Computed values

crystal; space group; system; theory; median free path (heat carriers) [nm]; median speed (heat carriers) [km/s]; median lifetime (heat carriers) [ps]
olivine LiMgAsO4; -; evaluated at temperature T = 300 K; r2SCAN; 23; 3.6; 5.4
Ba3SrRu2O9; C2/c; at 300 K; r2SCAN; 1.4; 1.6; 1.2
CaZr2TeO8; Cmmm; at 300 K; r2SCAN; 41; 3.8; 8.4
ScAlTeO6; P-31c; at 300 K; r2SCAN; 47; 4.0; 11
SrMn2(P2O7)2; P-1; at 600 K; r2SCAN+U; 3.5; 2.8; 1.4
Sr2CaTeO6; P21/c; at 300 K; r2SCAN; 27; 3.2; 8.9